## Pnnm OsP2 (010)/C2/m Ga4GeO8 (20-1)
r2SCAN+rVV10 with HSE06 band edges results
valence band offset (OsP2 relative to Ga4GeO8): 3.51 eV
conduction band offset (OsP2 relative to Ga4GeO8): 0.64 eV